Calculations on KRuBi2O6 in R3, no. 146 (biaxial ε_∥ = -3.6%, (0001) plane) with DFT (PBEsol) yield an out-of-plane strain ε_⊥ for the (0001) orientation of 4.715 %.

Calculations on Ca2MgN2 in P21/c, no. 14 (300 K) with r2SCAN meta-GGA yield a median free path of the heat carriers of 57 nm, a median speed of heat-carrying phonons of 4.3 km/s and a κ-weighted median phonon relaxation time of 12 ps.

With DFT (PBEsol), we obtain for K2ZnGeCl6 in R3, no. 146 a G_H of 2.89 GPa, a Young's modulus (Voigt–Reuss–Hill average) of 7.38 GPa, an elastic tensor component C11 of 14.65 GPa, an elastic tensor component C12 of 6.17 GPa, an elastic tensor component C13 of 3.36 GPa and an elastic tensor component C33 of 4.67 GPa.

With r2SCAN meta-GGA, we obtain for Rh3Ga in Imm2, no. 44 an interband imaginary permittivity ε″ at 3 eV of 17 and an interband imaginary permittivity ε″ at 5 eV of 7.0.

With MS0, we obtain for Hf substituting for Pb in PbO2 in Pnma (1 in 8) (remark: doubtful: the average over energy may be far from the value at the Fermi level itself, and can even change the other way) a DOS near E_F (about ±0.4 eV) of 0.373 states/eV per atom.

With r2SCAN+rVV10, we obtain for a ZrS3(001) (P21/m)/NaErS2(10-14) (R-3m) stack an ideal work of separation of 0.33 J m⁻², a shortest nearest-neighbor distance across the interface of 3.20 Å and an interfacial dipole of -0.16 eV.

With HSE06 hybrid DFT, we obtain for SrCoF4 in I41/a a calculated bandgap of 5.66 eV.

With r2SCAN+D3(BJ)-ATM, we obtain for SrTiSi2O7 in Cmcm, no. 63 (uniaxial strain ε = +1.5% along [001]) a calculated direct band gap of 4.307 eV.

With SOGGA, we obtain for Ba2Mg2BiSbH2 in P4mm, no. 99 (1/1 SL) an electron effective mass of 0.30 m_0.

With r2SCAN meta-GGA, we obtain for a statistically disordered mixed crystal of CaFe2Cu2Al8 in I4/mmm, no. 139 a V/N of 14.9 Å³/atom.

Calculations on BaPdZnIn in R3m with HSEsol yield a calculated bandgap of 0.00 eV.

Calculations on AgZnBeAlTe4 in Pc, no. 7 with r2SCAN+rVV10 yield a net magnetic moment μ of 0.00 Bohr magnetons per atom.

With HISS+SOC, we obtain for Ta8Ru3Zn in P4/mmm, no. 123 (at 4 GPa) a calculated bandgap of 0.00 eV.

With r2SCAN meta-GGA, we obtain for PaOS in P4/nmm, no. 129 a net magnetic moment μ of 0.00 Bohr magnetons per atom.

Calculations on Gd3Sb5O12 in I-43m, no. 217 with r2SCAN meta-GGA (remark: without LO-TO splitting) yield a highest Γ-point phonon frequency of 680 cm-1.

Calculations on HfTaMoIr in F-43m with r2SCAN meta-GGA (remark: metallic, and in good metals electrons carry most of the heat) yield a K/G of 2.03, a speed of sound (longitudinal) of 4.96 km/s, a shear-wave speed c_s of 2.71 km/s, an average elastic wave velocity v_m of 3.02 km/s, a Debye temperature θ_D of 351 K and a glass limit of κ_lat of 0.88 W m-1 K-1.

With ensemble Monte Carlo (on r2SCAN's valleys corrected by HSE06, with an input set by hand), we obtain for Ag2HgSiSe3S in Cm, no. 8 (bands: hse06, direction: fastest, kelvin: 300, field: 100, length: 50, deformation: 0.6) (remark: with an input chosen by hand, with imaginary phonons left out) a maximum of the electron velocity–field curve of 1.352 10⁷ cm/s, an electric field to reach 90% of the maximum electron drift velocity of 24 kV/cm, a drop in electron drift velocity from its peak to its value at twice the peak field of 19 %, an electron drift velocity under an applied field of 100 kV/cm of 0.92 10⁷ cm/s, an electron ⟨E⟩ at 100 kV/cm of 0.709 eV and a transient electron drift velocity averaged over the initial 50 nm at 100 kV/cm of 2.82 10⁷ cm/s.

With r2SCAN meta-GGA, we obtain for L12 Cu3Al in Pm-3m, no. 221 a d_NN(Cu–Al) of 2.57 Å and a distance between nearest copper atoms of 2.57 Å.

With HSE06 hybrid DFT, we obtain for AcCuIO6 in C2, no. 5 a calculated minimum direct band gap of 3.50 eV and a calculated E_gap with SO coupling of 3.50 eV.

With r2SCAN+rVV10, we obtain for PtC10N2H8Cl2F2 in P-1, no. 2 a m_e* at 18° from [01−1] of 1.7 m_0, a m_e* at 11° from [111] of 3.9 m_0 and an electron effective mass at 18° from the normal to the bc plane of 7.5 m_0.

Calculations on RbNiScCl6 in P312, no. 149 with r2SCAN+U+rVV10 yield an effective hole mass parallel to the ab plane of 4.8 m_0 and a m*_h,∥c of 28 m_0.

Calculations on Cs2Na2ThSe4 in C2/m, no. 12 with HSE06 hybrid DFT yield a calculated minimum direct band gap of 2.94 eV, a calculated E_gap with SO coupling of 2.88 eV and a calculated lowest direct bandgap including spin-orbit interaction of 2.88 eV.

With r2SCAN meta-GGA, we obtain for MgPd2In in P4/mmm, no. 123 a L* (CIELAB colour) of 79, a CIELAB red-green coordinate a* of 6, a colour coordinate b* of 18 and a chroma (C*_ab) of 19.

With r2SCAN meta-GGA, we obtain for Ca2LaSnO in P4/mmm, no. 123 a Ca 3d partial density of states at the Fermi level per eV per Ca atom of 0.51, a La 5d partial density of states at the Fermi level per eV per La atom of 1.43, a La 4f partial density of states at the Fermi level per eV per La atom of 0.10, a Sn 5s partial density of states at the Fermi level per eV per Sn atom of 0.009, a Sn 5p partial density of states at the Fermi level per eV per Sn atom of 0.11 and an O 2p partial density of states at the Fermi level per eV per O atom of 0.058.